DFT results

La2MoTe3O12 [Pnma]
functional: r²SCAN
electron DOS mass m_de: 6.1 m0
N_C (300 K): 3.8e+20 cm^-3
energy separation to the next conduction band: 0.00 eV
effective hole mass: 9.3 m0
density of states effective mass of holes: 11 m0
300 K effective density of valence-band states N_V: 8.8e+20 cm^-3

LiCeOTe [P4/nmm]
functional: r²SCAN
electron DOS mass m_de: 7.3 m0
N_C (300 K): 4.9e+20 cm^-3
separation between the lowest conduction band and the next one of the same spin: 0.00 eV
density of states effective mass of holes: 33 m0
300 K effective density of valence-band states N_V: 4.8e+21 cm^-3
spacing between the uppermost valence band and the next one of like spin: 0.00 eV

Ga₄Se₃ [Pnnm]
functional: r²SCAN
electron DOS mass m_de: 0.23 m0
N_C (300 K): 2.8e+18 cm^-3
energy separation to the next conduction band: 0.25 eV
effective hole mass: 0.44 m0
density of states effective mass of holes: 0.74 m0
300 K effective density of valence-band states N_V: 1.6e+19 cm^-3

Na₃BiSc₂Se₆ [C2/m]
functional: r²SCAN
electron DOS mass m_de: 1.8 m0
N_C (300 K): 6.2e+19 cm^-3
energy separation to the next conduction band: 0.04 eV
effective hole mass: 1.2 m0
density of states effective mass of holes: 5.8 m0
300 K effective density of valence-band states N_V: 3.5e+20 cm^-3

Na2InVCl6 [P1]
functional: r²SCAN+U+rVV10
electron DOS mass m_de: 4.4 m0
N_C (300 K): 2.3e+20 cm^-3
separation between the lowest conduction band and the next one of the same spin: 1.36 eV
energy distance to the bottom of the conduction band of opposite spin: 1.28 eV
effective hole mass: 2.8 m0
density of states effective mass of holes: 3.0 m0

Mn₃V(PO₄)₄ [Pm]
functional: r²SCAN+U
electron DOS mass m_de: 1.8 m0
N_C (300 K): 6e+19 cm^-3
separation between the lowest conduction band and the next one of the same spin: 0.20 eV
energy distance to the bottom of the conduction band of opposite spin: 0.23 eV
effective hole mass: 12 m0
density of states effective mass of holes: 6.6 m0

Mn₂(SO₃)(OH)₂ [Pnma]
functional: r²SCAN+U
electron DOS mass m_de: 2.8 m0
N_C (300 K): 1.1e+20 cm^-3
separation between the lowest conduction band and the next one of the same spin: 0.04 eV
effective hole mass: 12 m0
density of states effective mass of holes: 10 m0
300 K effective density of valence-band states N_V: 8.4e+20 cm^-3

Ca₃Cr₂Ti₃O₁₂ [Ia3̄d]
functional: r²SCAN+U
electron DOS mass m_de: 3.2 m0
N_C (300 K): 1.4e+20 cm^-3
separation between the lowest conduction band and the next one of the same spin: 0.01 eV
energy distance to the bottom of the conduction band of opposite spin: 0.04 eV
effective hole mass: 7.9 m0
density of states effective mass of holes: 6.8 m0

rock-salt rubidium iodide
functional: r²SCAN+rVV10
electron DOS mass m_de: 0.34 m0
N_C (300 K): 4.9e+18 cm^-3
energy separation to the next conduction band: 2.12 eV
effective hole mass: 2.4 m0
density of states effective mass of holes: 4.7 m0
300 K effective density of valence-band states N_V: 2.6e+20 cm^-3

C11H14OS [P-1]
functional: r²SCAN+rVV10
electron DOS mass m_de: 6.8 m0
N_C (300 K): 4.5e+20 cm^-3
energy separation to the next conduction band: 0.01 eV
effective hole mass: 3.5 m0
density of states effective mass of holes: 4.2 m0
300 K effective density of valence-band states N_V: 2.2e+20 cm^-3

C₄H₆N₄O [P2₁/c]
functional: r²SCAN+rVV10
electron DOS mass m_de: 7.4 m0
N_C (300 K): 5e+20 cm^-3
energy separation to the next conduction band: 0.00 eV
effective hole mass: 4.1 m0
density of states effective mass of holes: 6.2 m0
300 K effective density of valence-band states N_V: 3.9e+20 cm^-3

K₃Nd₃PaS₈ [R3̄m]
functional: r²SCAN+rVV10
electron DOS mass m_de: 0.51 m0
N_C (300 K): 9.1e+18 cm^-3
separation between the lowest conduction band and the next one of the same spin: 0.17 eV
energy distance to the bottom of the conduction band of opposite spin: 0.07 eV
effective hole mass: 46 m0
density of states effective mass of holes: 8.7 m0